Calculated properties

| crystal | symmetry | method | remark | magnetic moment per atom [Bohr magnetons per atom] |
|---|---|---|---|---|
| Sn2MoO6 | P42/mnm | r²SCAN+U | - | 0.00 |
| CoZrF6 (cobalt zirconium hexafluoride) | R-3m, no. 166 | r²SCAN+U | - | 0.00 |
| Cs2PbCuF6 | Fm-3m, no. 225 | r²SCAN | - | 0.00 |
| Ti2AuZn2 | P4/mbm, no. 127 | r²SCAN | - | 0.00 |
| Cr2AuSe4 | Fd-3m | r²SCAN+SOC | - | 0.77 |
| C12H32CuF2N4O4 | P-1 | r²SCAN+rVV10 | - | 0.02 |
| Ba6RhPd2Ag | R3, no. 146 | r²SCAN | - | 0.04 |
| MnRuAs2 | Pmn21, no. 31 | r²SCAN | - | 0.79 |
| Ga2TaSe5 | P1, no. 1 | r²SCAN+rVV10 | - | 0.00 |
| La3Bi5O8I8 | Cmm2, no. 35 | r²SCAN+rVV10 | - | 0.00 |
| BiRuO4 | P2/c, no. 13 | r²SCAN | - | 0.00 |
| CuFeO | P4/nmm, no. 129 | r²SCAN | - | 0.00 |
| Ti2ON | P4/mmm | r²SCAN | - | 0.00 |
| CsBaMnO4 | Pnma, no. 62 | r²SCAN+U | - | 0.29 |
| Cd31MoSe32 | Pm-3m, no. 221 | r²SCAN | the magnetic order is undecided | 0.05 |
| LaFe3 | R-3m, no. 166 | r²SCAN | - | 1.72 |